First-principles data

| Compound | Symmetry | Theory | V/N [Å3/atom] |
|---|---|---|---|
| BaSrO2 | Pmma | PET-OMAD-S (machine-learned potential) | 18.5 |